Simulation summary

According to r2SCAN meta-GGA, orthorhombic BaMg2Rh [Cmcm, #63] has an absorption of a small sphere in water (400 to 700 nm) of 24 μm²/μm³ and an absorption of a small sphere in water (700 to 1350 nm) of 6.6 μm²/μm³.